At the r2SCAN level, sodium scandium bismuth oxide (Na2Sc2Bi2O) [I4/mmm] shows a 2p-projected electron count per O site in the occupied bands of 5.0 and a centroid of the occupied O 2p PDOS (E_F = 0) of -5.02 eV.
According to r2SCAN, cesium rubidium iridium fluoride (CsRb2IrF6) [Pmmn] has a 2p-projected electron count per F site in the occupied bands of 5.7 and a barycentre of the filled part of the F 2p band referenced to the valence band edge E_v of -4.78 eV.